{"formula": "In₆PAs₄Sb", "sg": "P3m1, No. 156", "case": "neutral vacant indium site (VIn) (site 5 of 6), 36-atom cell, from the pure elements", "xc": "r²SCAN", "formation energy E_f [eV]": 2.2}
{"formula": "Hf₅Ta₂C₇", "sg": "P1̄, No. 2", "case": "neutral vacant carbon site (VC) (next to 5 Hf and 1 Ta), 28-atom cell, from the pure elements", "xc": "r²SCAN", "formation energy E_f [eV]": 1.6}
{"formula": "Gd3Cu3Sb4", "sg": "I-43d", "case": "neutral Cu vacancy, 40-atom cell, from the pure elements", "xc": "r²SCAN", "formation energy E_f [eV]": 0.4}
{"formula": "delafossite CuScO₂", "sg": "R3̄m, No. 166", "case": "neutral vacant oxygen site (VO), O-rich", "xc": "r²SCAN", "formation energy E_f [eV]": 5.7}
{"formula": "Ga₆N₅Sb", "sg": "Pm, No. 6", "case": "neutral vacant nitrogen site (VN) (site 3 of 5), 24-atom cell, from the pure elements", "xc": "GGA-PBEsol", "formation energy E_f [eV]": 0.5}
{"formula": "Nb₃WSi₂C₆", "sg": "P3m1, No. 156", "case": "neutral vacant silicon site (VSi) (site 1 of 2), 36-atom cell, from the pure elements", "xc": "vdW-DF-cx", "remark": "doubtful: it includes the strain energy of another functional's geometry", "formation energy E_f [eV]": 4.4}
{"formula": "V₃W₅", "sg": "P4/mmm, No. 123", "case": "neutral vacant tungsten site (Va_W) (next to 5 V and 9 W), 32-atom cell, V-rich", "xc": "HSE", "remark": "doubtful: it includes the strain energy of another functional's geometry", "formation energy E_f [eV]": 4.4}
{"formula": "Au₁₃Cu₃", "sg": "Amm2, No. 38", "case": "neutral vacant gold site (VAu) (site 6 of 7), 32-atom cell, Cu-rich", "xc": "r²SCAN+SOC", "remark": "doubtful: it includes the strain energy of another functional's geometry", "formation energy E_f [eV]": 0.6}
{"formula": "thortveitite-type Sc₂Si₂O₇", "case": "neutral vacant silicon site (VSi), Si-rich", "xc": "r²SCAN", "formation energy E_f [eV]": 13.7}
{"formula": "SnSi₁₁", "sg": "C222, No. 21", "case": "neutral vacant silicon site (VSi) (site 4 of 5), 24-atom cell, Sn-rich", "xc": "r²SCAN+rVV10", "remark": "doubtful: it includes the strain energy of another functional's geometry", "formation energy E_f [eV]": 3.6}
{"formula": "LaCu4In", "sg": "F-43m", "case": "neutral Cu vacancy, 24-atom cell, from the pure elements", "xc": "r²SCAN+SOC", "formation energy E_f [eV]": 0.9}
{"formula": "FeCoGa", "sg": "I4mm, No. 107", "case": "neutral gallium on the cobalt site (GaCo), 27-atom cell, from the pure elements", "xc": "r²SCAN", "remark": "doubtful", "formation energy E_f [eV]": 1.3}